When V<sub>6</sub>O<sub>13</sub> in C2/m, no. 12 is calculated with B3LYP, the magnetic moment is 4.00 μB/formula unit.

When TaVGeC in P-3m1 is calculated with DFT (r2SCAN), the magnetic moment is 0.00 μB/formula unit.

We ran r2SCAN+rVV10 on Sn<sub>2</sub>UTl<sub>3</sub>S<sub>6</sub> in C2/m, no. 12 and found that its magnetic moment is 0.00 μB/formula unit.

We ran DFT (r2SCAN) on ZrSrO<sub>3</sub> in Pnma, no. 62 and found that its magnetic moment is 0.00 μB/formula unit.

We ran DFT (r2SCAN) on Ta<sub>5</sub>Ge<sub>4</sub> in I4/m, no. 87 and found that its magnetic moment is 0.00 μB/formula unit.

When Al<sub>3</sub>La<sub>4</sub>O<sub>10</sub> in I4/mmm, no. 139 is calculated with DFT (r2SCAN), the magnetic moment is 0.00 μB/formula unit.

We ran DFT (PBE) on TaIn<sub>3</sub>S<sub>4</sub> in I-43m, no. 217 and found that its magnetic moment is 0.00 μB/formula unit.

When ZnPdLi<sub>2</sub> in Fm-3m, no. 225 is calculated with DFT (r2SCAN), the magnetic moment is 0.00 μB/formula unit.